{"compound": "AuSnSb2", "space_group": "Cmmm", "system": "at 2 GPa", "method": "TM", "V/N [A^3/atom]": 24.3}
{"compound": "Zr10GeBi6", "space_group": "P-31m", "method": "r2SCAN meta-GGA", "interband ε2 averaged over 800–2500 nm": 38}
{"compound": "RhNi5Cu4", "space_group": "P4/mmm", "method": "PBEsol+SOC", "net magnetic moment μ [Bohr magnetons per atom]": 0.14}
{"compound": "YCuS2", "space_group": "Pnma", "system": "Y 3d5/2", "method": "HSE06 hybrid DFT", "EB measured from E_VBM [eV]": 155.38}
{"compound": "ZnPdScO4", "space_group": "C2/c", "method": "r2SCAN meta-GGA", "unsigned quadrupole coupling constant (QCC) of Sc [MHz]": 8.12, "Sc NQR frequency ν_NQR (highest line) [MHz]": 1.66}
{"compound": "TiTa6Ru2", "space_group": "C2/m", "method": "r2SCAN meta-GGA", "C46 [GPa]": 1.3}
{"compound": "apatite-type barium chloroarsenate", "method": "r2SCAN meta-GGA", "occupation n_5p per Ba atom": 5.9, "barium 5p band centre (filled states only, valence band top at zero) [eV]": -9.97, "occupation n_4s per As atom": 0.5, "arsenic 4s band centre (filled states only, valence band top at zero) [eV]": -7.13, "occupation n_4p per As atom": 1.2, "arsenic 4p band centre (filled states only, valence band top at zero) [eV]": -3.79}
{"compound": "Zr4MnCu", "space_group": "I422", "system": "(310) surface", "method": "r2SCAN meta-GGA", "vacuum work function [eV]": 3.63}
{"compound": "Ti3W3B4", "space_group": "Amm2", "method": "r2SCAN meta-GGA", "V/N [A^3/atom]": 11.3}
{"compound": "PtAs2", "space_group": "Pa-3", "method": "MS2", "G (polycrystalline average) [GPa]": 100, "polycrystalline Young's modulus E [GPa]": 248, "isotropic Poisson's ratio": 0.237, "elastic tensor component C11 [GPa]": 339, "elastic tensor component C12 [GPa]": 66.4, "elastic tensor component C13 [GPa]": 66.4}
{"compound": "CsCl-type IrAl", "method": "r2SCAN meta-GGA", "unscreened free-electron (Drude) plasma energy [eV]": 4.35, "position of the lowest plasmon resonance [eV]": 21.41, "opaque-surface solar absorptance α_sol [%]": 49, "visible light transmittance of a 10 nm film [%]": 34, "interband ε2 averaged over 800–2500 nm": 25}
{"compound": "Cd4BeS5", "space_group": "I-4", "system": "nitrogen at the sulfur position, 8g position, fractional coordinates 0.08, 0.82, 0.79, growth environment where the defect forms most readily", "method": "r²SCAN with HSE06 band edges", "remark": "further charges may be stable", "charge-state +2 formation energy (EF at the VB maximum) [eV]": 2.44, "charge-state +1 formation energy (EF at the VB maximum) [eV]": 2.87, "charge-state 0 formation energy (EF at the VB maximum) [eV]": 3.56, "charge-state -1 formation energy (EF at the VB maximum) [eV]": 4.23}
{"compound": "Fr3K(TeO3)2", "space_group": "P-3m1", "method": "r²SCAN+rVV10 shifted to the HSE06 gap", "long-wavelength refractive index": 1.78, "ε∞": 3.16, "index of refraction n for 589 nm light": 1.81, "static electronic birefringence": 0.065, "Δn at 589 nm": 0.074, "Abbe's number": 30}
{"compound": "vuorelainenite (MnV2O4)", "method": "r²SCAN+D4", "G (polycrystalline average) [GPa]": 47.2, "polycrystalline Young's modulus E [GPa]": 130, "isotropic Poisson's ratio": 0.379, "elastic tensor component C11 [GPa]": 218, "elastic tensor component C12 [GPa]": 161, "elastic tensor component C13 [GPa]": 161}
{"compound": "rhombohedral barium bismuthate", "space_group": "R-3", "system": "zirconium at the bismuth position (site 1 of 2), 1-in-8 replacement", "method": "r²SCAN+SOC", "remark": "doubtful: it includes the strain energy of another functional's geometry", "energy of substitution [eV]": -8.01}
{"compound": "MgHg2CdSe4", "space_group": "I-42m", "method": "HSE06 + spin-orbit coupling", "thermoelectric power of the undoped crystal at 600 K [uV/K]": -667, "thermoelectric power of the undoped crystal at 900 K [uV/K]": -436}
{"compound": "Ba2AgTeO6", "space_group": "I4/m", "method": "r²SCAN and HSE06", "highest polar longitudinal optical phonon frequency [cm⁻¹]": 683}
{"compound": "amorphous Si0.924C0.076:H (34 at.% H, density 2.059 g/cm³)", "method": "r²SCAN+rVV10", "remark": "a learned potential made the glass; the alloy has partly unmixed; this method failed its lab check; its conductivities tend to be low", "kAF (T = 600 K) [W/m·K]": 0.606}
{"compound": "TaRh2Zn", "space_group": "P4/mmm", "method": "DFT (PBEsol)", "softest optical mode frequency at q = 0 (negative if unstable) [cm⁻¹]": 119.2}
{"compound": "Cs4Zn5W6O25", "space_group": "R3", "method": "derived from HSE06, and from the study of self-trapping (r²SCAN, with the carrier's self-interaction removed), with any spin-orbit correction", "theoretical bandgap with any SOC correction, minus the depth of the electron polaron level [eV]": 3.16}
{"compound": "amorphous silicon calcium magnesium oxide (Si0.68Ca0.26Mg0.06O1.68)", "method": "r2SCAN meta-GGA", "remark": "a learned potential made the glass", "dielectric constant κ (static)": 6.585}
{"compound": "CeY2I6", "space_group": "C2/m", "method": "r²SCAN+rVV10", "magnitude of the Ce spin magnetic moment with spin-orbit coupling [Bohr magnetons]": 1.56, "magnitude of the Y spin magnetic moment with spin-orbit coupling [Bohr magnetons]": 0.34}
{"compound": "SbPO4 (antimony(III) phosphate)", "space_group": "P2_1/m", "system": "sulfur at the oxygen position, at (0.39, 0.25, 0.55), Wyckoff 2e, for the growth condition that minimizes the defect's E_f", "method": "r²SCAN+rVV10 with HSE06 band edges", "remark": "further charges may be stable", "midgap formation energy [eV]": 1.00}
{"compound": "R-3m Ti8C5(01-12) on Fm-3m MgO(100)", "method": "r²SCAN+rVV10", "minimum interfacial distance [Å]": 2.12, "interface dipole [eV]": 2.18}
{"compound": "Cd3TeS2", "space_group": "Fdd2", "method": "r²SCAN+rVV10", "theoretical smallest direct gap [eV]": 1.18, "theoretical fundamental gap including spin–orbit effects [eV]": 1.08}
{"compound": "Co2Ag2Cu", "system": "thin (001)-oriented layer, film thickness ~11 Å, plane indexed on the ordered lattice, In replacing the outermost Ag atoms", "method": "DFT (PBEsol)", "mean nearest-neighbor separation [Å]": 2.490, "vertical distance between the top and bottom atoms [Å]": 10.13, "distance from a substituted site to the nearest host atom in the film [Å]": 2.715}
{"compound": "LaFeSi", "space_group": "Pnma", "method": "r2SCAN meta-GGA", "Drude plasma energy ħΩ_p [eV]": 1.56, "r.m.s. Fermi speed [×10⁵ m/s]": 1.86, "λ × ρ0 [×10⁻¹⁶ Ω m²]": 40.8, "smallest intraband plasma frequency [eV]": 1.36, "largest principal plasma frequency [eV]": 1.82, "product of bulk resistivity and mean free path (ρ0λ) along the optimal axis [×10⁻¹⁶ Ω m²]": 31.0}
{"compound": "Sc2In4O9", "space_group": "P-3c1", "system": "Zr on Sc's site, in the growth that favours it most", "method": "r²SCAN with HSE06 band edges", "remark": "further charges may be stable", "charge-state +1 formation energy (EF at the VB maximum) [eV]": -3.04, "charge-state 0 formation energy (EF at the VB maximum) [eV]": 0.95}
{"compound": "Ti2Ag3", "space_group": "I4/mmm", "system": "at 15 GPa", "method": "PBEsol+SOC", "N(E) within ~0.2 eV of EF [states/eV per atom]": 0.985, "maximum local spin moment [Bohr magnetons]": 0.454, "magnitude of the largest atomic orbital magnetic moment [Bohr magnetons]": 0.007}
{"compound": "In15MoTe8S16", "space_group": "Cm", "method": "HSEsol", "theoretical band gap Eg [eV]": 1.53}
{"compound": "inverse weberite MnFeF5·2H2O", "method": "r²SCAN+U and HSE06", "band center of the strongest IR absorption [cm⁻¹]": 3640, "intensity of the strongest infrared line [km/mol]": 1809, "sum of infrared (IR) band intensities [km/mol]": 6782, "highest polar longitudinal optical phonon frequency [cm⁻¹]": 3679}
{"compound": "Ba2ZnO3", "space_group": "C2/c", "system": "Ba vacancy, site 8f at 0.23 0.21 0.35, in the growth that favours it most", "method": "r²SCAN with HSE06 band edges", "remark": "further charges may be stable", "charge-state -1 formation energy (EF at the VB maximum) [eV]": 3.34, "charge-state -2 formation energy (EF at the VB maximum) [eV]": 4.29}